DFT results

We ran r2SCAN and r2SCAN+rVV10 on TiInAg3Se4 [P-43m] and found that its ε_inf is 7.50, its ionic contribution to the dielectric constant is 3.52, its real part of the refractive index is 2.74, its optical anisotropy Δn is 0.000, its R (below E_g) is 0.216 and its electronic polarizability is 40.6 Å³ per formula unit.
We ran r2SCAN and r2SCAN+rVV10 on demicheleite-(I) (BiSI) and found that its ε_inf is 8.65, its ionic contribution to the dielectric constant is 29.8, its real part of the refractive index is 2.94, its optical anisotropy Δn is 0.642, its R (below E_g) is 0.243 and its electronic polarizability is 15.9 Å³ per formula unit.
When Cu2Bi2O2SeS [P4mm] is calculated with hybrid DFT (HSE06), the ε_inf is 10.0, the real part of the refractive index is 3.16, the optical anisotropy Δn is 0.217, the R (below E_g) is 0.270 and the electronic polarizability is 24.0 Å³ per formula unit.
When Cr2ScAgO8 [I-4m2] is calculated with hybrid DFT (HSE06), the ε_inf is 4.89, the real part of the refractive index is 2.21, the optical anisotropy Δn is 0.108, the R (below E_g) is 0.142 and the electronic polarizability is 19.9 Å³ per formula unit.